Computed values

| compound | symmetry | functional | remark | result |
|---|---|---|---|---|
| AuSn(10-11) (P6<sub>3</sub>/mmc)/AlGaAs<sub>2</sub>(100) (P-4m2) [zincblende (110)] Schottky contact | - | r2SCAN+rVV10 with HSE06 band edges | this method failed a lab check: a barrier's change between two metals on one substrate | electron barrier 1.08 eV; hole barrier 0.67 eV |
| AgYLaNa | P4mm | DFT-PBEsol | - | volume 28.6 Å³ per atom |